* K2InH5 (P4/mmm): SevenNet-0 (machine-learned potential) volume of the unit cell (Z = 1) 135.3 Å³
* MgSO (Imm2, orthorhombic): DFT (PBEsol) volume of the unit cell (6 atoms) 86.43 Å³
* SrSn₂ (P3̄m1, trigonal): r2SCAN+rVV10 volume of the unit cell (3 atoms) 97.53 Å³, volume per atom 32.51 Å³
* TlScO₂ (Pmmn, orthorhombic): r2SCAN+rVV10 volume of the unit cell (Z = 2) 129.4 Å³, volume per atom 16.17 Å³
* cobalt monoselenide (P4₂/mnm, tetragonal): r2SCAN+rVV10 volume of the unit cell (8 atoms) 172.0 Å³, volume per atom 21.50 Å³
* LiI₃ (C2, monoclinic): r2SCAN+D4 volume of the unit cell (Z = 2) 308.0 Å³
* Y₂HfP₃ (P3̄m1, trigonal): AM05 volume of the unit cell (Z = 1) 120.9 Å³
* epsilon-Ag₃Sn: DFT-LDA volume of the unit cell 140.5 Å³, number of formula units Z 2
* CaCdMn₂O₆ (Pmn2₁, orthorhombic): DFT (r2SCAN) volume of the unit cell (Z = 2) 204.4 Å³
* Cu₅Si₃ (P2₁/m, monoclinic): DFT (r2SCAN) volume of the unit cell 1061 Å³, number of atoms in the cell 80
* InBr (Fm-3m): hybrid DFT (HSE06) volume of the unit cell 300.4 Å³, number of formula units Z 4
* CsIrS2 (P63/mmc): B3LYP volume of the unit cell (Z = 2) 188.3 Å³
* Co2PtNi5 (Cmmm): DFT (PBEsol) volume of the unit cell 176.9 Å³, number of atoms in the cell 16
* SrSmGa₃O₇ (Cmm2, orthorhombic): DFT (r2SCAN) volume of the unit cell 670.6 Å³, number of atoms in the cell 48, volume per atom 13.97 Å³
* CuMg₂AlSe₄ (I4̄2m, tetragonal): DFT (r2SCAN) volume of the unit cell (Z = 2) 381.0 Å³
* KBaHfWO₆ (F4̄3m, cubic): DFT (r2SCAN) volume of the unit cell 535.2 Å³, number of atoms in the cell 40
* potassium hexafluorobromate(V) (R3̄m, rhombohedral): rMS-RPBEl volume of the unit cell (hexagonal axes) 453.5 Å³, number of atoms in the cell 24
* MgHg₂ZnSe₄ (R3m, rhombohedral): HISS+SOC volume of the unit cell (hexagonal axes) 634.2 Å³, number of formula units Z 3
* PtPd2Mg (P4/mmm): PET-OMAD-S (machine-learned potential) volume of the unit cell (4 atoms) 59.53 Å³
* InSbO2F4 (C2/m): r2SCAN+rVV10 volume of the unit cell 448.6 Å³, number of atoms in the cell 32, volume per atom 14.02 Å³
* dipotassium disulfide (P6̄2m, hexagonal): PET-OMAD-S (machine-learned potential) volume of the unit cell 355.4 Å³, number of atoms in the cell 12, volume per atom 29.62 Å³
* Sc₄C₃N (Pm3̄m, cubic): DFT (PBEsol) volume of the unit cell 97.12 Å³, number of formula units Z 1
* Th3IrH4O4 (Amm2): DFT (r2SCAN) volume of the unit cell (24 atoms) 289.4 Å³
* ordered AlTeBr₀.₅I₀.₅ (Cm, monoclinic): PET-OMat-S+D3(BJ) (machine-learned potential) volume of the unit cell (12 atoms) 407.4 Å³
* Ag3CuPd2Sn2 (Amm2): PET-OMat-S (machine-learned potential) volume of the unit cell (Z = 2) 279.6 Å³
* LuMnGe (Pnma, orthorhombic): DFT (r2SCAN) volume of the unit cell (Z = 4) 224.3 Å³, volume per atom 18.69 Å³
* SnGeS₂ (P4/mmm, tetragonal): DFT (PBE) volume of the unit cell 91.62 Å³, number of formula units Z 1, volume per atom 22.91 Å³
* B2 LaIn: DFT (r2SCAN) volume of the unit cell 61.95 Å³, number of formula units Z 1, volume per atom 30.97 Å³
* TaNb₂N₃ (R32, rhombohedral): DFT (r2SCAN) volume of the unit cell (hexagonal axes) 195.0 Å³, number of formula units Z 3
* Ag₄TeSe (P4mm, tetragonal): MACE-MPA-0+D3(BJ) (machine-learned potential) volume of the unit cell 148.1 Å³, number of formula units Z 1, volume per atom 24.68 Å³
* PdGa₂Se₄ (I4/m, tetragonal): r2SCAN+rVV10 volume of the unit cell 327.0 Å³, number of atoms in the cell 14
* BaPbHf₂O₆ (Imm2, orthorhombic): hybrid DFT (HSE06) volume of the unit cell 285.5 Å³, number of atoms in the cell 20, volume per atom 14.27 Å³